Calculated properties

We ran DFT-r2SCAN on V₆NiIr₅ (space group P2/m) and found that its maximum spin moment within an atomic sphere is 0.78 μ_B. We ran DFT-r2SCAN on NbCr₂P (space group Cmcm) and found that its maximum spin moment within an atomic sphere is 2.26 μ_B and its energy change from the most favourable altermagnetic order to the most favourable competing order is -150 meV per magnetic atom. We ran r2SCAN+rVV10 on La₂USe₅ (space group Pnma) and found that its maximum spin moment within an atomic sphere is 1.96 μ_B, its mean spin-splitting energy over the uppermost 1 eV of the occupied bands is 0.010 eV and its mean spin splitting ⟨ΔEs⟩ of the empty bands (lowest 1 eV) is 0.005 eV. When NH4Fe(HPO3)2 (space group P63mc) is calculated with r2SCAN+U+rVV10, the maximum spin moment within an atomic sphere is 4.09 μ_B and the energy change from the most favourable altermagnetic order to the most favourable competing order is -9.6 meV per magnetic atom.